EuAl3(BO3)4 (europium aluminum borate) [C2] by DFT-r2SCAN => total spin moment 6.0 μB/formula unit